Computed values

Au3Mo3Se7I7 (R3) | DFT-r2SCAN | unit-cell volume (hexagonal axes) 2471 Å³ | number of atoms in the cell 60
Rb2HOCl (P21/m) | DFT-PBEsol | unit cell volume 235.3 Å³ | number of formula units Z 2
A15 triniobium aluminide | AM05 | cell volume 135.7 Å³ | number of formula units Z 2
sillenite bismuth silicon oxide | optB86b-vdW | unit cell volume (Z = 2) 1037 Å³ | volume per atom 15.71 Å³
cubic Cr23C6 (Fm-3m) | HSE06+D3 | cell volume (Z = 4) 1331 Å³ | volume per atom 11.47 Å³
tetragonal Ba2MgF6 (I4/mmm) | SevenNet-0 (machine-learned potential) | volume of the conventional unit cell (18 atoms) 279.3 Å³
trigonal La2Pd12P7 (P-3) | DFT-r2SCAN | cell volume (Z = 1) 337.5 Å³ | volume per atom 16.07 Å³
tetragonal Y3Hg2Ga (P4/mmm) | DFT (LDA) | cell volume (6 atoms) 138.2 Å³
orthorhombic GeTiSe4 (Cmmm) | SevenNet-0 (machine-learned potential) | volume of the unit cell 289.4 Å³ | number of atoms in the cell 12
orthorhombic Ba2ZnGeO5 (Pmm2) | MACE-MPA-0 (machine-learned potential) | unit cell volume (Z = 1) 146.4 Å³
rhombohedral MgZnO2 (R-3m) | rigid-ion Morse (force field) | unit cell volume (hexagonal axes) 222.9 Å³ | number of formula units Z 6
orthorhombic Lu3GeSe2 (Immm) | DFT-HSE06 | volume of the unit cell (12 atoms) 277.0 Å³ | volume per atom 23.08 Å³
monoclinic FeNi2Te4 (C2/m) | PET-OMat-S (machine-learned potential) | unit cell volume (Z = 2) 281.9 Å³
CaLa2SnO6 (R3) | DFT-r2SCAN | unit cell volume (hexagonal axes) 456.9 Å³ | number of formula units Z 3
trigonal CaSiH (P-3m1) | r2SCAN+rVV10 | unit-cell volume 106.1 Å³ | number of atoms in the cell 6
tetragonal CsAcNb2O7 (P4/mmm) | DFT-HSE06 | unit cell volume 175.9 Å³ | number of atoms in the cell 11